The B_C-Al_C complex in cubic diamond (carbon) was studied in DFT-HSE06 (remark: shallow levels aren't counted), where its q_max (most positive stable charge) equals 1 e and its most negative thermodynamically stable charge state equals -2 e.

Within r2SCAN+rVV10, BaSrPtSi [R3m] is found to have a bare intraband plasma frequency ħω_p of 2.90 eV, a lowest of the three principal unscreened plasma energies of 1.19 eV, a lowest plasmon excitation energy of 10.12 eV, a plasmonic figure of merit −ε′/ε″ at 633 nm of 0.73, a solar absorptance αs (opaque) of 45 % and a luminous transmittance of a 10 nm thick film of 54 %.

PbTcBr6 [C2/m] was studied in r2SCAN+rVV10, where its total magnetic moment per atom equals 0.00 μB/atom.

Within r2SCAN+U, BaEr2CoO5 [Pnma] is found to have a hole effective mass along the a axis of 28 mₑ and a b-axis hole effective mass of 43 mₑ.

Ca2HgCl6 [C2/m] was studied in r2SCAN+rVV10, where its E_above_hull equals 41 meV per atom, its cohesive energy equals 3.56 eV per atom, its ρ_calc equals 3.39 g/cm³ and its ΔEf with SOC equals -2.108 eV per atom.

Within DFT-r2SCAN, Ta4GaAl [P4/mcc] is found to have a L* of 78, a colour parameter a* of -1, a CIELAB b* of 1 and a CIE 1976 a,b chroma of 1.

Within r2SCAN with HSE06 band edges, interstitial Ru in rhombohedral YOF [R-3m] is found to have a luminescence band width at room temperature for capture of a hole by the defect with charge +1 of 0.75 eV.

orthorhombic YAlO3(001)/orthorhombic BaI2(100), lattice match 3 was studied in r2SCAN+rVV10, where its work of separation equals 0.485 J/m², its smallest cross-interface atomic separation equals 2.75 Å and its interface dipole equals -0.397 eV.